* PtPd9Au2 [P4/mmm, tetragonal], neutral Pd vacancy defect (site 1 of 4), supercell size: 24 atoms: r2SCAN mean outward shift of the defect site's first shell of neighbours -0.050 Å, largest shift of a host atom 0.083 Å
* Au6Si [P4/mmm], neutral Au vacancy (site 2 of 3), 28-atom cell: r2SCAN mean outward shift of the defect site's first shell of neighbours -0.051 Å, largest shift of a host atom 0.080 Å
* In4Se3S [Pmm2], neutral S-on-Se antisite (site 3 of 3), 32-atom cell: r2SCAN+D3(BJ) mean outward shift of the defect site's first shell of neighbours -0.032 Å, largest shift of a host atom 0.036 Å
* Y3PdCu2 [P4/mmm, tetragonal], neutral Cu vacancy defect, supercell size: 24 atoms: r2SCAN mean outward shift of the defect site's first shell of neighbours -0.001 Å, largest shift of a host atom 0.044 Å
* Sc10Sn3Sb3 [P-62m, hexagonal], neutral Sc antisite on the Sn site, supercell size: 32 atoms: r2SCAN mean outward shift of the defect site's first shell of neighbours -0.008 Å, largest shift of a host atom 0.258 Å
* PdNi3N [C2/m], neutral N vacancy, 30-atom cell: r2SCAN mean outward shift of the defect site's first shell of neighbours -0.062 Å, largest shift of a host atom 0.114 Å
* GaAl3P2As2 [R3m, rhombohedral], neutral P antisite on the Al site (next to 3 As and 1 P), supercell size: 32 atoms: r2SCAN mean outward shift of the defect site's first shell of neighbours 0.034 Å, largest shift of a host atom 0.066 Å
* Sc3Rh7P4 [C2/m], neutral Sc vacancy (14-fold site), 28-atom cell: r2SCAN mean outward shift of the defect site's first shell of neighbours -0.016 Å, largest shift of a host atom 0.087 Å
* MgAu3Cu [C2/c, monoclinic], neutral Mg vacancy defect, supercell size: 30 atoms: r2SCAN mean outward shift of the defect site's first shell of neighbours -0.056 Å, largest shift of a host atom 0.119 Å
* FePdNi6 [P-6m2], neutral Ni vacancy (site 2 of 2), 24-atom cell: PBEsol mean outward shift of the defect site's first shell of neighbours -0.019 Å, largest shift of a host atom 0.102 Å
* iron(III) oxybromide [P2/c, monoclinic], neutral O vacancy defect, supercell size: 24 atoms: rVV10 mean outward shift of the defect site's first shell of neighbours 0.054 Å, largest shift of a host atom 0.255 Å
* Hg6SSe5 [Cm, monoclinic], neutral Se vacancy defect (site 4 of 5), supercell size: 24 atoms: PBEsol mean outward shift of the defect site's first shell of neighbours -0.381 Å, largest shift of a host atom 2.945 Å